formula & theory & remark & result \\
\hline
Cu3Au-type MnZn3 & r2SCAN meta-GGA & not the ground state & wavenumber of the lowest-lying optical phonon at the Brillouin zone centre (negative if imaginary) 145.9 cm⁻¹ \\
TiN(001) on AlN(10−10) (wurtzite structure) & r²SCAN+rVV10 with HSE06 band edges & - & n-type Schottky barrier 2.38 eV \\